EuCa6 (R-3) by HSE06 => spin polarisation near the Fermi level 19.52 %, largest spin moment on one atom 7.339 μB